## orthorhombic CdO2Rb2 (space group Pbcn, orthorhombic)
r2SCAN results
electronic permittivity: 3.43
ionic permittivity: 6.77
refractive index: 1.85
birefringence: 0.168
reflectance below the gap: 0.089
electronic polarisability: 11.3 Å³ per formula unit

## LiNbF6 (space group R-3), (01-12) surface
r2SCAN+rVV10 results
surface semilocal electron affinity: 4.77 eV
surface semilocal ionisation energy: 10.90 eV

## Ru3Ta on amorphous HfSiO4
r2SCAN results
remark: a learned potential made the glass; this method failed a lab check: effective work function on HfO₂
effective work function: 4.537 eV

## Cmcm ZrTe5(010) on F-43m AlAs(111)A
r2SCAN+rVV10 results
remark: this method failed a lab check: work of separation
work of separation: 0.547 J/m²

## rhombohedral C8S5Zr12 (space group R3m, rhombohedral)
r2SCAN results
volume: 15.4 Å³ per atom

## rhombohedral O6PdPtSr2 (space group R-3, rhombohedral)
HSE06 results
electronic permittivity: 11.1
refractive index: 3.34
birefringence: 0.160
reflectance below the gap: 0.290
electronic polarisability: 22.9 Å³ per formula unit

## rhombohedral ordered Ba0.8Sr0.2SnO3 (space group R-3m, rhombohedral)
r2SCAN results
elastic constant (C11): 297 GPa
elastic constant (C12): 91.7 GPa
elastic constant (C13): 92.0 GPa
elastic constant (C33): 296 GPa
elastic constant (C44): 102 GPa
elastic constant (C14): -0.9 GPa

## P6222 NbGe2(10-10) on F-43m SiGe(110)
r2SCAN+rVV10 results
remark: this method failed a lab check: work of separation
work of separation: 2.19 J/m²

## monoclinic In3Sr2Zn (space group Cm, monoclinic)
r2SCAN results
shear modulus: 28.8 GPa
Young's modulus: 70.0 GPa
Poisson ratio: 0.21
density: 5.76 g/cm³
hydrostatic bulk modulus: 40.6 GPa
universal anisotropy index: 0.22

## Rb2SbF5 (space group Cmcm), (001) surface, 6.8 Å film
r2SCAN results
mean distance to the nearest neighbour: 2.236 Å
distance between the film's outermost nuclei: 5.619 Å
shortest distance between two atoms: 1.974 Å

## HfSi2O6 (space group C2/c), electrons
r2SCAN + SOC results
remark: The electrons are so heavy that they may hop rather than move in bands, which the calculation assumes
highest power factor over relaxation time (300 K): 11 ×10¹⁰ W/(m K² s)
highest power factor over relaxation time (600 K): 12 ×10¹⁰ W/(m K² s)
highest power factor over relaxation time (900 K): 11 ×10¹⁰ W/(m K² s)

## C54 Al2Ru, under biaxial strain of +1% in the (100) plane
rev-vdW-DF2 results
lowest optical phonon at the zone centre (negative if imaginary): 127.5 cm⁻¹

## GaGeTe/Mo0.25W0.75S2 heterobilayer
HSE06 with r2SCAN's spin-orbit shift results
theoretical lower sheet's gap: 2.05 eV
theoretical upper sheet's gap: 1.58 eV

## orthorhombic ordered Si0.5Ge0.5 (space group I2_12_12_1, orthorhombic)
HSE06 results
theoretical smallest direct gap: 1.253 eV

## Np2Sb (space group P63/mmc)
r2SCAN results
states at the Fermi level: 1.47 per eV per atom

## cubic CeO6PtRa2 (space group Fm-3m, cubic)
r2SCAN results
highest NQR line (O): 1.95 MHz